compound & space group & functional & C$_{V}$ at 50 K [J/(mol K)] & C$_{V}$ at 100 K [J/(mol K)] & C$_{V}$ at 200 K [J/(mol K)] & C$_{V}$ at 298 K [J/(mol K)] & C$_{V}$ at 600 K [J/(mol K)] & C$_{V}$ at 1000 K [J/(mol K)] & experiment \\
\hline
Cr$_{4}$AlAuS$_{8}$ & F$\bar{4}$3m, No. 216 & r2SCAN meta-GGA & 52 & 144 & 262 & 305 & 337 & 344 & - \\
ordered In$_{0.5}$Al$_{0.5}$F$_{3}$ & R$\bar{3}$, No. 148 & r2SCAN meta-GGA & 12.8 & 34.8 & 64.4 & 79.2 & 93.6 & 97.6 & - \\
Ga$_{4}$SrO$_{7}$ & C2/c, No. 15 & r2SCAN meta-GGA & 42 & 104 & 181 & 226 & 275 & 290 & - \\
Cu$_{2}$MgNd$_{2}$ & P4/mbm, No. 127 & r2SCAN meta-GGA & 58.5 & 98.5 & 117.0 & 121.0 & 124.0 & 124.5 & - \\
RbCo2Se3 & Cmcm & r2SCAN meta-GGA & 66.0 & 105.6 & 134.4 & 142.2 & 147.6 & 148.8 & - \\
AlSb & P4$_{2}$/mnm, No. 136 & r2SCAN+rVV10 & 15.6 & 28.0 & 41.0 & 45.4 & 48.8 & 49.4 & AlSb (F-43m): heat capacity = 48.4 J/(mol K) (273 K) \\
ZnBaCl$_{4}$ & Pnna, No. 52 & r2SCAN+rVV10 & 61.2 & 103.8 & 133.8 & 141.6 & 147.6 & 148.8 & - \\
Sr2ZnZrS5 & Cmc21 & r2SCAN meta-GGA & 61.2 & 131.4 & 189.9 & 207.9 & 220.5 & 223.2 & - \\
ordered Sr$_{0.5}$Ca$_{0.5}$As & P$\bar{6}$2m, No. 189 & r2SCAN+rVV10 & 17.2 & 35.2 & 45.4 & 47.8 & 49.4 & 49.6 & - \\
ZnCu$_{2}$SiSe$_{2}$S$_{2}$ & Fmm2, No. 42 & r2SCAN meta-GGA & 54.4 & 111.2 & 162.4 & 180.8 & 194.4 & 197.6 & - \\
hexagonal HoO$_{3}$H$_{3}$ & - & r2SCAN meta-GGA & 14.0 & 39.9 & 83.3 & 108.5 & 136.5 & 147.7 & - \\
Li2O & Fm-3m & r2SCAN meta-GGA & 1.2 & 9.9 & 35.4 & 51.3 & 67.5 & 72.0 & heat capacity = 54.1 J/(mol K) (298 K) \\
Ag$_{2}$TlAsS$_{4}$ & I222, No. 23 & r2SCAN meta-GGA & 91.2 & 134.4 & 172.8 & 185.6 & 196.0 & 198.4 & - \\
AuRb$_{6}$I$_{3}$Br$_{2}$ & C2/m, No. 12 & r2SCAN+rVV10 & 223 & 276 & 293 & 296 & 299 & 299 & - \\
ordered FeSe$_{1.5}$S$_{0.5}$ & Pm, No. 6 & r2SCAN meta-GGA & 7.8 & 31.8 & 57.9 & 66.3 & 72.6 & 74.1 & - \\
UCsF$_{6}$ & R$\bar{3}$, No. 148 & r2SCAN+U & 73.6 & 118.4 & 157.6 & 176.0 & 192.8 & 196.8 & - \\
Cd$_{2}$MgSe$_{2}$S & Cmc2$_{1}$, No. 36 & r2SCAN+rVV10 & 53.4 & 95.4 & 129.6 & 139.8 & 147.0 & 148.8 & - \\
AuMgCa$_{4}$ & F$\bar{4}$3m, No. 216 & r2SCAN meta-GGA & 64.8 & 114.6 & 139.2 & 144.6 & 148.2 & 149.4 & - \\
Nb$_{21}$S$_{8}$ & I4/m, No. 87 & r2SCAN meta-GGA & 133 & 377 & 589 & 655 & 705 & 716 & - \\
CrSiSe$_{3}$ & R$\bar{3}$, No. 148 & r2SCAN+rVV10 & 30.0 & 68.5 & 101.0 & 112.0 & 121.0 & 123.5 & - \\
orthorhombic RbLi6(BO3)2F & Pnma, no. 62 & r2SCAN meta-GGA & 40 & 101 & 203 & 267 & 349 & 378 & - \\
MgSrGe & Pnma, No. 62 & r2SCAN meta-GGA & 25.5 & 51.6 & 67.5 & 71.4 & 73.8 & 74.4 & - \\
HgBeTe2 & Pna21 & r2SCAN+rVV10 & 43.2 & 65.2 & 83.2 & 90.8 & 97.2 & 98.8 & - \\
SnRhEr & P$\bar{6}$2m, No. 189 & r2SCAN meta-GGA & 33.3 & 58.8 & 70.2 & 72.6 & 74.4 & 74.7 & - \\